Computed values

LaRhPdSb2 [P4/nmm, #129] by r²SCAN -> average interband dielectric loss factor ε″ over the 800–2500 nm band 23
W3RuIr2 [P4/mmm, #123] by r²SCAN -> Drude plasma frequency 7.02 eV, root-mean-square Fermi velocity 6.93 ×10⁵ m/s, ρ_0 × λ 7.30 ×10⁻¹⁶ Ω m², plasma frequency along the direction where it is lowest 4.93 eV, ω_p,max 7.86 eV, figure of merit ρλ along the optimal transport axis 5.72 ×10⁻¹⁶ Ω m²
KPdF3 [Pm-3m, #221] by r²SCAN -> net magnetization 0.0 μ_B/atom
KAlS2 [C2/c, #15] by r2SCAN+rVV10 -> volume per atom 26 Å³/atom
IrPS [P2_1/c, #14] by r²SCAN -> electron effective mass m* 0.55 m0
LaPTe [Pnma, #62] by r2SCAN+rVV10 -> m*_DOS (electrons) 1.6 m0, N_c at 300 K 5.3e+19 cm⁻³, energy separation to the next conduction band 0.00 eV, valence-band hole effective mass 1.6 m0, density-of-states mass m_d* for holes 5.9 m0, effective density of states at the valence band edge at 300 K 3.6e+20 cm⁻³
Co4Pt [Immm, #71], lattice fixed to that of Co4Ni by LDA -> net magnetization 1.3 μ_B/atom
Li2HgSnSeTe3 [Cm, #8], uniaxial strain ε = +0.8% along [010] by r²SCAN -> lowest Γ-point phonon frequency excluding acoustic modes (imaginary reported as negative) 31.64 cm-1
CaY2GaO [P4/mmm, #123] by r²SCAN -> volume per atom 21 Å³/atom
SrEu(CN2)I2 [Cm, #8] by r²SCAN -> formation energy per atom -1.4 eV atom⁻¹
CuCd2InS4 [I-42m], (110) surface, ending in S over 2 Cd and, on the other side, ending in CuInS2 over S by r²SCAN -> mean specific surface energy 0.49 J/m², average of the principal surface stresses (mean of both faces, tension positive) 0.1 N/m
h-BN-type magnesia, electron transport by HSE06+SOC -> largest ratio of power factor to scattering time at 300 K 2.6 ×10¹⁰ W/(m K² s), largest ratio of power factor to scattering time at 600 K 7.1 ×10¹⁰ W/(m K² s), largest ratio of power factor to scattering time at 900 K 13 ×10¹⁰ W/(m K² s)
MoCo4Cu [I422, #97] by PBEsol+DMFT -> largest long-lived d-shell local moment in the paramagnetic state 0.497 Bohr magnetons, largest instantaneous d-shell moment m_inst 1.785 Bohr magnetons, quasiparticle mass renormalization 1.949
SrZrO3 (strontium zirconium oxide) [Cmcm, #63], (110) facet, top layer 2 O, then O, from the bulk band edges by r²SCAN -> valence band maximum below the vacuum level 6.3 eV
BaAu2SiSeS3 [P1] by r2SCAN+rVV10 and r2SCAN -> maximum longitudinal piezoelectric stress coefficient 0.17 C m⁻², longitudinal d_max 7.3 pC/N, abs(d_h) 2.0 pC/N, largest longitudinal open-circuit electric field per unit uniaxial stress 66.7 mV m/N, maximum piezoelectric coupling k² for the thickness mode 0.5 %, largest squared electromechanical coupling factor for thickness-shear vibration 1.7 %
Li3Tc2O6 [C2/m] by HSE06 -> computed bandgap 0.6 eV
AlBN2 [Cm, #8], (100)-plane biaxial strain: +1% by HSE06 -> computed bandgap 4.1 eV
C20H14Co [P-1, #2] by r2SCAN+rVV10 -> volume per atom 9 Å³/atom
In2Sn3Cl8 [C2/m, #12] by r2SCAN+rVV10 -> indium 5s occupation number per atom 1.9, normalized first moment of the occupied In 5s projected density of states about the VBM -2.37 eV, indium 5p occupation number per atom 0.7, tin 5s occupation number per atom 1.9, normalized first moment of the occupied Sn 5s projected density of states about the VBM -5.06 eV, tin 5p occupation number per atom 1.4
BaCa2O3 [P-3m1, #164] by r²SCAN -> formation energy per atom -3.0 eV atom⁻¹
Ti4PtAg [P4/mmm, #123] by MACE-MPA-0 (machine-learned potential) -> lowest Γ-point phonon frequency excluding acoustic modes (imaginary reported as negative) 82.75 cm-1
1L-Sb2Te3/1L-BiOI by r2SCAN+rVV10 with HSE06 band edges (remark: this method failed a lab check: barrier for holes) -> valence band offset ΔE_v (positive if lower in Sb2Te3) -1.653 eV
Ti2Fe3Ge [P6_3/mmc, #194] by r²SCAN -> average energy of a set of vacancies 2.48 eV
Ce2PoO2 [I4/mmm, #139] by r2SCAN shifted to the HSE06 gap -> long-wavelength refractive index 2.47, ε_inf 6.09, index of refraction at 589 nm 2.65, optical anisotropy Δn in the long-wavelength limit 0.120, birefringence at a wavelength of 589 nm 0.118, direct absorption edge (α = 1 μm⁻¹) 2.48 eV